Formula	Space group	System	Method	Result
RbSrMoF₆	#74	-	r2SCAN+U	saturation magnetisation μ_0M_s 0.22 T
Ag₅Cu	#47	-	HSE06	electronic density of states near the Fermi level (within about 0.2 eV) 0.223 states/eV per atom
Cr3Ge	Pm-3n	-3% biaxial strain in the (111) plane	PBEsol	average volume per atom 11.2 Å3/atom
Mg₅Pd₆Au	#71	-	r²SCAN	ε1 at 633 nm -8.2; imaginary part of the relative permittivity at 633 nm 12